Simulation summary

## Pt8Ge (I4/mmm, No. 139)
r2SCAN meta-GGA results
energy above hull: 52 meV/atom
cohesive energy: 5.57 eV/atom
states at Fermi level: 1.11 per eV per atom
unenhanced Sommerfeld coefficient: 23.58 mJ/(mol K²)
density: 19.82 g/cm³
formation energy with spin-orbit coupling: -0.078 eV/atom